Simulation summary

formula, symmetry, theory, mean phonon frequency (Ag) [cm-1], mean phonon frequency (Cu) [cm-1], mean phonon frequency (Ta) [cm-1], mean phonon frequency (Te) [cm-1]
Ag2CuTaTe4, P-42m, r2SCAN+rVV10, 97, 144, 139, 120